r2SCAN meta-GGA gives Sc2Ti2O5S2 (space group I4/mmm) (remark: has imaginary modes) a most imaginary phonon frequency of -128 cm-1, a highest phonon frequency of 1028 cm-1 and a highest longitudinal phonon frequency at gamma of 1028 cm-1.

r2SCAN meta-GGA predicts that wolframite-type InVO4 (space group P2/c) (remark: has imaginary modes) has a most imaginary phonon frequency of -40 cm-1, a highest phonon frequency of 876 cm-1 and a highest longitudinal phonon frequency at gamma of 863 cm-1.

r2SCAN+rVV10 predicts that Sn3CaSe4 (space group Cmmm, #65) (remark: has imaginary modes) has a most imaginary phonon frequency of -26 cm-1.